When electrons in BaCaGa4O8 (Imm2) is calculated with r2SCAN+SOC, the (PF/τ)_max (300 K) is 2.5 ×10¹⁰ W/(m K² s), the (PF/τ)_max (600 K) is 7.0 ×10¹⁰ W/(m K² s) and the (PF/τ)_max (900 K) is 13 ×10¹⁰ W/(m K² s). When electrons in gamma-TeO2 (P212121) is calculated with r2SCAN+SOC, the maximum S²σ/τ at 300 K for abs(S) ≥ 100 μV/K is 8.2 ×10¹⁰ W/(m K² s). When electrons in Sr2MgMoO6 (I4/m) is calculated with r2SCAN+SOC, the (PF/τ)_max (300 K) is 19 ×10¹⁰ W/(m K² s), the (PF/τ)_max (600 K) is 46 ×10¹⁰ W/(m K² s) and the (PF/τ)_max (900 K) is 57 ×10¹⁰ W/(m K² s). We ran r2SCAN+SOC on electrons in MgSc2SnO6 (R3) and found that its (PF/τ)_max (300 K) is 3.0 ×10¹⁰ W/(m K² s), its (PF/τ)_max (600 K) is 8.1 ×10¹⁰ W/(m K² s) and its (PF/τ)_max (900 K) is 14 ×10¹⁰ W/(m K² s). We ran r2SCAN+SOC on holes in indium antimonide (remark: The undoped crystal's own electrons and holes change the coefficient by 10 μV/K or more up to 10¹⁹ per cm³ at 300 K, up to 10¹⁹ at 600 K and up to 10¹⁹ at 900 K, and the second set's often at heavier doping and lower temperature too. Those values, of which some even have their sign reversed, hang on the gap, and on giving electrons and holes the same relaxation time. r2SCAN can close a real gap. HSE06 gives these bands a gap of 0.12 eV) and found that its (PF/τ)_max (300 K) is 3.9 ×10¹⁰ W/(m K² s), its (PF/τ)_max (600 K) is 16 ×10¹⁰ W/(m K² s) and its (PF/τ)_max (900 K) is 34 ×10¹⁰ W/(m K² s). When electrons in PdPbF$_4$ (I4/mcm, No. 140) is calculated with HSE06+SOC, the maximum S²σ/τ at 300 K for abs(S) ≥ 100 μV/K is 4.3 ×10¹⁰ W/(m K² s) and the maximum S²σ/τ at 600 K for abs(S) ≥ 100 μV/K is 15 ×10¹⁰ W/(m K² s). When electrons in Ta$_2$TiMg$_2$N$_6$ (C2/m, No. 12) is calculated with HSE06+SOC, the (PF/τ)_max (300 K) is 11 ×10¹⁰ W/(m K² s), the (PF/τ)_max (600 K) is 34 ×10¹⁰ W/(m K² s) and the (PF/τ)_max (900 K) is 58 ×10¹⁰ W/(m K² s). We ran r2SCAN+SOC on holes in InPO4·H2O (P-1) (remark: The holes are so heavy that they may hop rather than move in bands, which the calculation assumes) and found that its (PF/τ)_max (300 K) is 10 ×10¹⁰ W/(m K² s), its (PF/τ)_max (600 K) is 11 ×10¹⁰ W/(m K² s) and its (PF/τ)_max (900 K) is 11 ×10¹⁰ W/(m K² s).